{"compound": "In2S5", "space_group": "Cc", "system": "holes", "method": "HSE06 + spin-orbit coupling", "thermopower S with 1e+18 carriers/cm³ at 900 K [μV K⁻¹]": 749, "thermopower S with 1e+19 carriers/cm³ at 900 K [μV K⁻¹]": 550, "thermopower S with 1e+20 carriers/cm³ at 900 K [μV K⁻¹]": 352, "thermopower S with 1e+21 carriers/cm³ at 900 K [μV K⁻¹]": 154}
{"compound": "ScGaO3", "space_group": "P63/mmc, hexagonal", "system": "negative charge carriers (e⁻)", "method": "r²SCAN + spin-orbit coupling", "thermopower S with 1e+18 carriers/cm³ at 900 K [μV K⁻¹]": -522, "thermopower S with 1e+19 carriers/cm³ at 900 K [μV K⁻¹]": -326, "thermopower S with 1e+20 carriers/cm³ at 900 K [μV K⁻¹]": -150}
{"compound": "Mg2C3 (magnesium sesquicarbide)", "space_group": "C2/m, monoclinic", "system": "holes", "method": "r²SCAN + spin-orbit coupling", "thermopower S with 1e+18 carriers/cm³ at 900 K [μV K⁻¹]": 778, "thermopower S with 1e+19 carriers/cm³ at 900 K [μV K⁻¹]": 580, "thermopower S with 1e+20 carriers/cm³ at 900 K [μV K⁻¹]": 385, "thermopower S with 1e+21 carriers/cm³ at 900 K [μV K⁻¹]": 211}
{"compound": "spinel MgRh2O4", "system": "holes", "method": "r²SCAN + spin-orbit coupling", "remark": "The undoped crystal's own electrons and holes change the coefficient by 10 μV/K or more up to 10¹⁸ per cm³ at 900 K, and the second set's often at heavier doping and lower temperature too. Those values hang on the gap, and on giving electrons and holes the same relaxation time. r2SCAN usually makes a gap too narrow. HSE06 gives these bands a gap of 3.12 eV; The holes are so heavy that they may hop rather than move in bands, which the calculation assumes", "thermopower S with 1e+18 carriers/cm³ at 900 K [μV K⁻¹]": 716, "thermopower S with 1e+19 carriers/cm³ at 900 K [μV K⁻¹]": 708, "thermopower S with 1e+20 carriers/cm³ at 900 K [μV K⁻¹]": 512, "thermopower S with 1e+21 carriers/cm³ at 900 K [μV K⁻¹]": 314}
{"compound": "xenotime yttrium phosphate", "space_group": "I41/amd, tetragonal", "system": "holes", "method": "HSE06 + spin-orbit coupling", "thermopower S with 1e+18 carriers/cm³ at 900 K [μV K⁻¹]": 864, "thermopower S with 1e+19 carriers/cm³ at 900 K [μV K⁻¹]": 665, "thermopower S with 1e+20 carriers/cm³ at 900 K [μV K⁻¹]": 468, "thermopower S with 1e+21 carriers/cm³ at 900 K [μV K⁻¹]": 276}
{"compound": "LiTi2(PO4)3", "space_group": "R-3c", "system": "electrons", "method": "HSE06 + spin-orbit coupling", "remark": "The electrons are so heavy that they may hop rather than move in bands, which the calculation assumes", "thermopower S with 1e+18 carriers/cm³ at 900 K [μV K⁻¹]": -866, "thermopower S with 1e+19 carriers/cm³ at 900 K [μV K⁻¹]": -668, "thermopower S with 1e+20 carriers/cm³ at 900 K [μV K⁻¹]": -470, "thermopower S with 1e+21 carriers/cm³ at 900 K [μV K⁻¹]": -273}
{"compound": "YbZn2As2", "space_group": "P-3m1, trigonal", "system": "negative charge carriers (e⁻)", "method": "HSE06 + spin-orbit coupling", "thermopower S with 1e+18 carriers/cm³ at 900 K [μV K⁻¹]": -353, "thermopower S with 1e+19 carriers/cm³ at 900 K [μV K⁻¹]": -389, "thermopower S with 1e+20 carriers/cm³ at 900 K [μV K⁻¹]": -240, "thermopower S with 1e+21 carriers/cm³ at 900 K [μV K⁻¹]": -90}
{"compound": "BiTeI", "space_group": "P3m1", "system": "holes", "method": "r²SCAN + spin-orbit coupling", "remark": "The undoped crystal's own electrons and holes change the coefficient by 10 μV/K or more up to 10¹⁹ per cm³ at 600 K and up to 10¹⁹ at 900 K, and the second set's often at heavier doping and lower temperature too. Those values, of which some even have their sign reversed, hang on the gap, and on giving electrons and holes the same relaxation time. r2SCAN usually makes a gap too narrow. HSE06 gives these bands a gap of 0.44 eV", "thermopower S with 1e+18 carriers/cm³ at 900 K [μV K⁻¹]": -38, "thermopower S with 1e+19 carriers/cm³ at 900 K [μV K⁻¹]": 171, "thermopower S with 1e+20 carriers/cm³ at 900 K [μV K⁻¹]": 245, "thermopower S with 1e+21 carriers/cm³ at 900 K [μV K⁻¹]": 117}
{"compound": "inverse spinel magnesium orthostannate", "space_group": "Imma, orthorhombic", "system": "holes", "method": "r²SCAN + spin-orbit coupling", "thermopower S with 1e+18 carriers/cm³ at 900 K [μV K⁻¹]": 872, "thermopower S with 1e+19 carriers/cm³ at 900 K [μV K⁻¹]": 674, "thermopower S with 1e+20 carriers/cm³ at 900 K [μV K⁻¹]": 476, "thermopower S with 1e+21 carriers/cm³ at 900 K [μV K⁻¹]": 276}
{"compound": "YSbSe3", "space_group": "P21/m, monoclinic", "system": "holes", "method": "HSE06 + spin-orbit coupling", "thermopower S with 1e+18 carriers/cm³ at 900 K [μV K⁻¹]": 611, "thermopower S with 1e+19 carriers/cm³ at 900 K [μV K⁻¹]": 416, "thermopower S with 1e+20 carriers/cm³ at 900 K [μV K⁻¹]": 226, "thermopower S with 1e+21 carriers/cm³ at 900 K [μV K⁻¹]": 78}
{"compound": "stannite CZTSe", "system": "holes", "method": "r²SCAN + spin-orbit coupling", "remark": "The undoped crystal's own electrons and holes change the coefficient by 10 μV/K or more up to 10¹⁹ per cm³ at 300 K, up to 10²⁰ at 600 K and up to 10²⁰ at 900 K, and the second set's often at heavier doping and lower temperature too. Those values, of which some even have their sign reversed, hang on the gap, and on giving electrons and holes the same relaxation time. r2SCAN usually makes a gap too narrow. HSE06 gives these bands a gap of 0.57 eV", "thermopower S with 1e+18 carriers/cm³ at 900 K [μV K⁻¹]": -55, "thermopower S with 1e+19 carriers/cm³ at 900 K [μV K⁻¹]": -32, "thermopower S with 1e+20 carriers/cm³ at 900 K [μV K⁻¹]": 164, "thermopower S with 1e+21 carriers/cm³ at 900 K [μV K⁻¹]": 151}
{"compound": "MgZnSeS", "space_group": "P3m1", "system": "electrons", "method": "r²SCAN + spin-orbit coupling", "thermopower S with 1e+18 carriers/cm³ at 900 K [μV K⁻¹]": -438, "thermopower S with 1e+19 carriers/cm³ at 900 K [μV K⁻¹]": -246, "thermopower S with 1e+20 carriers/cm³ at 900 K [μV K⁻¹]": -92}
{"compound": "PtCr2O8", "space_group": "C2/m, monoclinic", "system": "negative charge carriers (e⁻)", "method": "HSE06 + spin-orbit coupling", "thermopower S with 1e+18 carriers/cm³ at 900 K [μV K⁻¹]": -747, "thermopower S with 1e+19 carriers/cm³ at 900 K [μV K⁻¹]": -549, "thermopower S with 1e+20 carriers/cm³ at 900 K [μV K⁻¹]": -352, "thermopower S with 1e+21 carriers/cm³ at 900 K [μV K⁻¹]": -161}
{"compound": "CaSn(AsO4)2", "space_group": "C2/m, monoclinic", "system": "holes", "method": "r²SCAN + spin-orbit coupling", "thermopower S with 1e+18 carriers/cm³ at 900 K [μV K⁻¹]": 791, "thermopower S with 1e+19 carriers/cm³ at 900 K [μV K⁻¹]": 593, "thermopower S with 1e+20 carriers/cm³ at 900 K [μV K⁻¹]": 394, "thermopower S with 1e+21 carriers/cm³ at 900 K [μV K⁻¹]": 196}
{"compound": "Rb2(H3PO4)(SeO4)", "space_group": "Pc, monoclinic", "system": "negative charge carriers (e⁻)", "method": "HSE06 + spin-orbit coupling", "thermopower S with 1e+18 carriers/cm³ at 900 K [μV K⁻¹]": -574, "thermopower S with 1e+19 carriers/cm³ at 900 K [μV K⁻¹]": -376, "thermopower S with 1e+20 carriers/cm³ at 900 K [μV K⁻¹]": -189, "thermopower S with 1e+21 carriers/cm³ at 900 K [μV K⁻¹]": -46}
{"compound": "Ba5P2O2", "space_group": "Ima2, orthorhombic", "system": "holes", "method": "r²SCAN + spin-orbit coupling", "thermopower S with 1e+18 carriers/cm³ at 900 K [μV K⁻¹]": 751, "thermopower S with 1e+19 carriers/cm³ at 900 K [μV K⁻¹]": 556, "thermopower S with 1e+20 carriers/cm³ at 900 K [μV K⁻¹]": 358, "thermopower S with 1e+21 carriers/cm³ at 900 K [μV K⁻¹]": 166}